* monoclinic AgCuFe2Te4 (space group Pm, #6): r2SCAN unit cell volume (8 atoms) 222.6 Å³